| Crystal | Symmetry | Functional | E_f [eV/atom] |
|---|---|---|---|
| Ag1 Br6 Ce1 Na2 | C2, No. 5 | r²SCAN+U | -1.69 |
| Ga1 Li2 Mg1 | Fm-3m, No. 225 | DFT-HSE06 | -0.21 |